Computed values

Crystal & Symmetry & Method & Result \\
\hline
Sc6MgZr & P4/mmm, no. 123 & DFT (r2SCAN) & Vzz(Mg) 0.49 ×10²¹ V/m²; (Vxx − Vyy)/Vzz at the Mg site 0.00; modulus of the magnesium nuclear quadrupole coupling e²Qq/h 2.37 MHz; highest pure quadrupole resonance frequency of magnesium 0.711 MHz; Vzz(Zr) 1.63 ×10²¹ V/m²; (Vxx − Vyy)/Vzz at the Zr site 0.00 \\
KZnNpS3 & Cmcm, no. 63 & r²SCAN+rVV10 & Vzz(K) -0.22 ×10²¹ V/m²; (Vxx − Vyy)/Vzz at the K site 0.75; modulus of the potassium nuclear quadrupole coupling e²Qq/h 0.323 MHz; highest pure quadrupole resonance frequency of potassium 0.176 MHz; Vzz(Zn) -4.88 ×10²¹ V/m²; (Vxx − Vyy)/Vzz at the Zn site 0.25 \\
NaTl2SbS4 & Pmn21, no. 31 & r²SCAN+rVV10 & Vzz(Na) -0.48 ×10²¹ V/m²; (Vxx − Vyy)/Vzz at the Na site 0.60; modulus of the sodium nuclear quadrupole coupling e²Qq/h 1.21 MHz; highest pure quadrupole resonance frequency of sodium 0.639 MHz; Vzz(Tl) -15.4 ×10²¹ V/m²; (Vxx − Vyy)/Vzz at the Tl site 0.74 \\
MnSc3Hf3N8 & R-3m, no. 166 & DFT (r2SCAN) & Vzz(Mn) -0.65 ×10²¹ V/m²; (Vxx − Vyy)/Vzz at the Mn site 0.04; modulus of the manganese nuclear quadrupole coupling e²Qq/h 5.22 MHz; highest pure quadrupole resonance frequency of manganese 1.57 MHz; Vzz(Sc) -1.17 ×10²¹ V/m²; (Vxx − Vyy)/Vzz at the Sc site 0.60 \\